- AgCuTiTe₃ in #12, conduction electrons: r2SCAN + spin-orbit coupling (remark: The undoped crystal's own electrons and holes change the coefficient by 10 μV/K or more up to 10¹⁹ per cm³ at 300 K, up to 10²⁰ at 600 K and up to 10²¹ at 900 K, and the second set's often at heavier doping and lower temperature too. Those values, of which some even have their sign reversed, hang on the gap, and on giving electrons and holes the same relaxation time. r2SCAN usually makes a gap too narrow. HSE06 gives these bands a gap of 0.46 eV) S (900 K, doping 1e+18 cm⁻³) 39 μV K⁻¹, S (900 K, doping 1e+19 cm⁻³) 35 μV K⁻¹, S (900 K, doping 1e+20 cm⁻³) -12 μV K⁻¹, S (900 K, doping 1e+21 cm⁻³) -83 μV K⁻¹
- Ni₂PdSb in #59: DFT-r2SCAN ρλ along the worst axis 9.46 ×10⁻¹⁶ Ω m²
- Ba₄FeRuO₈ in #65, 600 K: r2SCAN+U median phonon MFP for thermal transport 21 nm, median phonon group velocity (heat-carrying modes) 2.6 km/s, thermal-conductivity-weighted median phonon lifetime 7.1 ps
- MgZrZn₆ in #123: DFT-PBEsol (remark: without LO-TO splitting) top zone-centre optical mode 260 1/cm
- α-quartz GeO₂, Va(O)–Y(Ge) center: DFT-r2SCAN (remark: the host may rearrange around Y_Ge–v_O(-1)) ε(1+/1−) − Ev 2.74 eV
- SrW₂O₆ in #12, 300 K: r2SCAN+U median phonon MFP for thermal transport 22 nm, median phonon group velocity (heat-carrying modes) 2.3 km/s, thermal-conductivity-weighted median phonon lifetime 9.6 ps
- Au2HgSiTe4 in I-42m: LDA (VWN) calculated E_gap 0.00 eV
- LiV₃O₈ in #11: DFT-HSE06 electronic part of the relative permittivity (εel) 4.66, index of refraction (n) 2.16, n_max − n_min 0.458, below-gap reflectance 0.134, optical polarizability 17.7 Å³ per formula unit
- NaMoIn₂F₆ in #225: SevenNet-0 (machine-learned potential) lowest zone-center optical phonon frequency (negative if imaginary) -78.09 1/cm
- amorphous In44Ga30Zr26 oxide: r2SCAN+rVV10 (remark: a learned potential made the glass; this method failed its lab check; its conductivities tend to be low) κAF at 600 K 0.987 W/m·K
- V₅Te₄ in #12: r2SCAN+rVV10 formation enthalpy -0.55 eV per atom
- In₂₆.₃Sn₇.₁Zn₃.₅Al₂.₄O₆₀.₇ glass: r2SCAN+rVV10 (remark: a learned potential made the glass) harmonic specific heat at 100 K 0.167 kJ/(kg K), harmonic specific heat at 150 K 0.245 kJ/(kg K), harmonic specific heat at 200 K 0.305 kJ/(kg K), harmonic specific heat at 250 K 0.348 kJ/(kg K), harmonic specific heat at room temperature 0.380 kJ/(kg K), harmonic specific heat at 400 K 0.419 kJ/(kg K)
- Sn₁₂Ge₁₁TeO₄₈ in #65: B3LYP bandgap calculated with spin–orbit coupling (SOC) 1.93 eV, volumetric mass density 6.47 g/cc, E_compound − E_competing phases 105 meV/atom
- MgRh₂In₂ in #127: DFT-r2SCAN Rh 4d contribution to N(EF) in states per eV per Rh atom 0.43, In 5s contribution to N(EF) in states per eV per In atom 0.026, In 5p contribution to N(EF) in states per eV per In atom 0.30
- K₂Na(NH₂)₃ in #84: DFT-r2SCAN energy above the hull (EAH) 0.0 meV/atom, E_coh per atom 3.03 eV per atom, volumetric mass density 1.65 g/cc
- C₁₆H₁₄Cl₂CuN₄S₂ in #14: DFT-HSE06 calculated E_gap 3.05 eV
- ZrPtS₃Te in #156, (0001) biaxial strain, ε = +0.5%: r2SCAN+D3(BJ) cell length a 3.737 Å, c-axis length 11.40 Å, volumetric mass density 6.142 g/cc, mean nearest-neighbour distance 2.546 Å, shortest Pt–neighbor distance in the first coordination shell 2.473 Å, maximum distance from Pt to its first-shell neighbors 2.602 Å
- YFeGe₂ in #11: DFT-r2SCAN B0 94 GPa
- HfTa₂MoC₄ in #119: WC D(E) averaged from about 0.4 eV below to about 0.4 eV above EF 0.379 states/eV per atom
- Ba₃Ta₂N₅F₂ in #139: DFT-HSE06 calculated E_gap 0.00 eV
- LaYScTe₃ in #11: DFT-HSE06 largest absolute integrated magnetization in any Sc atomic sphere 0.58 μ_B, largest absolute integrated magnetization in any Y atomic sphere 0.18 μ_B
- Y₆PtTe₃S₂ in #12: r2SCAN+rVV10 reflectivity at 450 nm 24 %, reflectivity at 550 nm 28 %, reflectivity at 633 nm 31 %, reflectivity at 650 nm 31 %
- Ba₂In₇Ga in #115: DFT-r2SCAN plasma frequency 3.76 eV, root-mean-square Fermi velocity 7.50 ×10⁵ m/s, ρ·λ 28.5 ×10⁻¹⁶ Ω m², ωp,min 2.67 eV, largest principal plasma frequency 4.20 eV, ρλ product along the best axis 23.5 ×10⁻¹⁶ Ω m²
- TiMoPt₂ in #59: DFT-r2SCAN magnetic moment 0.00 μ_B/atom
- MgTi₄Te₈ in #166: r2SCAN+rVV10 ρλ along the worst axis 261 ×10⁻¹⁶ Ω m², spin polarisation of the current 26 %
- Tl2MnPa2S6 in C2/m: r2SCAN+rVV10 density of states effective mass for electrons 3.6 m0, CB effective density of states at room temperature 1.7e+20 cm^-3, energy separation to the next conduction band of the same spin 0.00 eV, absolute energy difference between the majority- and minority-spin conduction band edges 0.24 eV, valence-band hole effective mass 7.8 m0, hole density-of-states effective mass 4.9 m0
- scheelite SrWO₄ in #88, La(Sr) defect: DFT-HSE06 (remark: further charges may be stable) ε(1+/0) − Ev 5.20 eV, Ec − ε(1+/0) 0.85 eV
- Pb2Bi2O2S3 in C2/m: r2SCAN's bands fitted to HSE06's (with spin-orbit coupling) band gap used in the calculation (HSE06 with spin-orbit coupling) 1.31 eV
- R-3m RbErS₂(10-14) with a P4₂/mnm ZnF₂(101) overlayer, coincidence cell 2: r2SCAN+rVV10 interfacial work of separation 0.796 J/m2, shortest nearest-neighbor distance across the interface 2.17 Å, potential step due to the interface dipole 1.06 eV
- fluorite-type LaH₂ in #225: DFT-r2SCAN mean Bader effective charge QB of La 1.58 e, mean Bader effective charge QB of H -0.79 e
- La2ZnAl7 in P4mm: DFT-r2SCAN ρλ along the worst axis 16.2 ×10⁻¹⁶ Ω m²
- 1L-SnSe₂/1L-BiTeCl: r2SCAN+rVV10 Eb 10.21 meV/Å², d_interlayer 3.405 Å, interface dipole barrier 0.011 eV